Computed values

Within r2SCAN+D3(BJ), C$_{18}$H$_{12}$IN$_{3}$O$_{3}$ [#2] is found to have a unit cell volume of 772.1 Å³ and a number of formula units Z of 2.
Within r2SCAN, MgHfAu$_{2}$ [#225] is found to have a unit cell volume of 294.1 Å³ and a number of formula units Z of 4.